Simulation summary

compound  space group  system  theory  remark  result
P4₂/mnm MgF₂(110)/Fd-3m Ag₂MoO₄(110) interface  -  -  r2SCAN+rVV10 with HSE06 band edges  -  valence band lineup (MgF₂ measured from Ag₂MoO₄) -4.04 eV; conduction band lineup (MgF₂ measured from Ag₂MoO₄) 2.09 eV
MoCl₃  P-31c  -  r2SCAN with spin–orbit coupling  -  magnetocrystalline anisotropy constant 0.19 MJ/m³; magnetic anisotropy energy (MAE) 0.12 meV per magnetic atom
rosiaite-type CaSb₂O₆  -  -  r2SCAN meta-GGA  -  total magnetic moment per atom 0.00 μ_B/atom
La2MgPdO6  P21/c  -  r2SCAN meta-GGA  -  mean Bader basin volume V_Bader of La 17.6 Å^3; mean Bader basin volume V_Bader of Mg 4.4 Å^3; mean Bader basin volume V_Bader of Pd 10.4 Å^3; mean Bader basin volume V_Bader of O 12.3 Å^3
LaY₃  R-3m  -  r2SCAN meta-GGA  metallic, and in good metals electrons carry most of the heat  B/G ratio 1.59; longitudinal elastic wave velocity (vl) 3.67 km/s; transverse elastic wave velocity vt 2.15 km/s; vm 2.38 km/s; θD 217 K; minimum phonon thermal conductivity 0.41 W m-1 K-1
InGa₂N₂As  P3m1  -  DFT (PBEsol)  -  frequency of the lowest Γ-point optical mode (negative values denote imaginary frequencies) 56.64 cm-1
Sn(OH)Br  P2₁/c  -  r2SCAN+rVV10  -  mass density 4.60 g/cc; signed distance to the hull of all other phases (positive above) -7 meV per atom; crystal binding energy relative to isolated atoms 3.63 eV/atom
Fe₅Ir  P4/mmm  -  r2SCAN meta-GGA  -  electronic density of states N(EF) with SO coupling 0.50 per eV per atom; cohesive energy including spin-orbit coupling 5.00 eV/atom
SrUP₂S₈  P4₂/mbc  -  r2SCAN+rVV10  -  m(U) 1.93 μ_B
Mg3Zn3S4Se2  P3m1  +2% uniaxial strain along [1-100], other dimensions held  r2SCAN50  -  calculated lowest direct bandgap 5.581 eV
ZnO-SiO₂ glass (molar ratio 71:29)  -  -  r2SCAN+rVV10  a learned potential made the glass  ρ 4.464 g/cc; E 89.605 GPa; avg. CN of cations 4.160; bond length averaged over all bonds 1.889 Å; ΔEf -2.106 eV/atom
Ba₂IrZnN  P4/mmm  uniaxial strain ε = +1% along [110]  DFT (PBEsol)  -  frequency of the lowest Γ-point optical mode (negative values denote imaginary frequencies) 20.96 cm-1